orthorhombic ZnNaF3 (Pnma, no. 62) | DFT-PBEsol | volume of the conventional unit cell 234.9 Å³ | number of formula units Z 4